Calculated properties

Within r2SCAN+rVV10 with HSE06 band edges, H_i in P4Pr3Rb3S16 (P-1) is found to have a zero phonon line (hole capture at charge -1) of 1.75 eV and a relaxation energy (hole capture at charge -1) of 1.34 eV.
Within r2SCAN+rVV10, a film of Pm-3m SmRh(111) on C2/c Ta2O5(100) is found to have a shortest distance across of 2.25 Å and an interface dipole of -1.07 eV.
Within r2SCAN+rVV10, CaSnSb (Cmcm) is found to have a plasma frequency of 5.71 eV, a rms Fermi velocity of 8.92 ×10⁵ m/s, a resistivity times mean free path of 14.6 ×10⁻¹⁶ Ω m², a lowest plasma frequency of 5.13 eV, a highest plasma frequency of 6.69 eV and a resistivity times mean free path along best axis of 11.3 ×10⁻¹⁶ Ω m².
Within r2SCAN, Ti2WRh9 (P4/mmm) is found to have a bulk modulus of 269 GPa.
F3FeNa2O4S (P21/m) was studied in r2SCAN+U, where its field gradient Vzz (Fe) equals 4.49 ×10²¹ V/m², its field gradient's asymmetry (Fe) equals 0.88, its field gradient Vzz (S) equals -3.28 ×10²¹ V/m², its field gradient's asymmetry (S) equals 0.97, its quadrupole coupling size (S) equals 5.51 MHz and its highest NQR line (S) equals 3.16 MHz.
Within the study of a defect (r2SCAN, against HSE06's band edges, with one trapped carrier's self-interaction removed), Li_Be in BeMgTe2 (Pna21) is found to have a defect's formation energy in mid-gap, under the growth that favours it of -0.28 eV.
Within HSE06, Al_Ge (next to 2 Si and 2 Sn) in Ge2Si7Sn3 (Pm) (substitution level 1/4) is found to have a theoretical widest gap near the Fermi level of 0.286 eV and a theoretical gap between filled and empty levels of 0.000 eV.
AlAsIn4P4 (R3m) was studied in r2SCAN (remark: doubtful), where its lattice thermal conductivity along the c axis at 300 K equals 16.17 W/(m K).
Within r2SCAN, Co2MoZn2 (Cmmm) (remark: elastically unstable) is found to have an elastic constant (C44) of -117 GPa, an elastic constant (C55) of 66.5 GPa and an elastic constant (C66) of 97.3 GPa.
Within r2SCAN, Hf5N6Sc (C2/m) is found to have a mean Bader charge (Sc) of 1.74 e, a mean Bader charge (Hf) of 2.06 e and a mean Bader charge (N) of -2.01 e.
O vacancy in Ag2SiO3 (P212121) (site 4a at 0.1 0.94 0.96, in equilibrium with the phases into which the crystal would decompose) was studied in r2SCAN with HSE06 band edges (remark: further charges may be stable), where its formation energy with Fermi level at valence band top (charge 0) equals 3.16 eV.
F_O in pseudobrookite-type dialuminium titanium pentaoxide (8f (0, 0.04, 0.62)) was studied in r2SCAN with HSE06 band edges, where its emission width at 300 K (hole capture at charge 0) equals 0.62 eV.
Within r2SCAN+rVV10, a film of F-43m LiAlGe(110) on Pn-3m Cu2O(110) is found to have a shortest distance across of 1.82 Å.
Al4As2PSb (R3m) was studied in MACE-MPA-0 (machine-learned potential), where its elastic constant C44 equals 29.31 GPa, its Poisson's ratio (Hill average) equals 0.313, its Vickers hardness (empirical estimate) equals 4.876 GPa, its longitudinal speed of sound in a polycrystal equals 5.777 km/s, its transverse speed of sound in a polycrystal equals 3.014 km/s and its elastic Debye temperature equals 348.2 K.
As4CaW4 (Cmmm) (spin polarisation off) was studied in r2SCAN, where its volume equals 19.1 Å³/atom.
Within WC, Ag3Ir (Pm-3m) is found to have a formation energy of 0.41 eV/atom.